crystal; space group; system; functional; remark; result
CsOsH2Br8; P-1; -; r2SCAN+rVV10; -; "highest phonon frequency 2027 cm-1; highest longitudinal phonon frequency at gamma 2027 cm-1; mean phonon frequency 248 cm-1; Debye temperature of the mean phonon frequency 475 K; widest phonon gap 1428 cm-1; zero point energy 46.0 meV/atom"
monoclinic Ca2GaGeP; P21/m; free holes; HSE06 + spin-orbit coupling; -; "Seebeck coefficient at 900 K (doping 1e+18 per cm³) 89 μV/K; Seebeck coefficient at 900 K (doping 1e+19 per cm³) 158 μV/K; Seebeck coefficient at 900 K (doping 1e+20 per cm³) 141 μV/K"
orthorhombic KCuO2; Cmcm; -; r2SCAN + spin-orbit coupling; The undoped crystal's own electrons and holes change the coefficient by 10 μV/K or more up to 10¹⁸ per cm³ at 900 K, and the second set's often at heavier doping and lower temperature too. Those values hang on the gap, and on giving electrons and holes the same relaxation time. r2SCAN usually makes a gap too narrow. HSE06 gives these bands a gap of 2.97 eV; "undoped Seebeck coefficient with scattering by density of states (600 K) -694 μV/K; undoped Seebeck coefficient with scattering by density of states (900 K) -426 μV/K"
Ca2ZnAsP; Cmc21; at 300 K; r2SCAN meta-GGA; -; "frequency below which heat is carried in 100 nm grains (50%) 70 cm-1; frequency below which heat is carried in 100 nm grains (90%) 178 cm-1"